First-principles data

RbKAl2H8 [Cmmm]
functional: r²SCAN+rVV10
volume of the conventional unit cell: 284.1 Å³
number of formula units Z: 2

BiTa7O19 [P6_322]
functional: r2SCAN meta-GGA
unit cell volume: 677.7 Å³
number of atoms in the cell: 54

In4S5Te [C2/m]
functional: mBEEF
unit cell volume: 499.0 Å³
number of atoms in the cell: 20

BaCF [C2/m]
functional: HSE06 hybrid DFT
unit-cell volume: 258.5 Å³
number of atoms in the cell: 12

Cs2Y2Hg2Se5S [Amm2]
functional: vdW-DF-cx
volume of the unit cell (24 atoms): 713.6 Å³

Mn2GeTaSe6 [R-3]
functional: r²SCAN+rVV10
cell volume V (hexagonal axes): 1366 Å³
number of atoms in the cell: 60

Na3Cu8Se8 [R-3m]
functional: r²SCAN+rVV10
unit cell volume (hexagonal axes, 57 atoms): 1091 Å³
volume per atom: 19.14 Å³

Hf4Nb4ZnIn [Cmmm]
functional: HSE12s
conventional cell volume (Z = 2): 396.0 Å³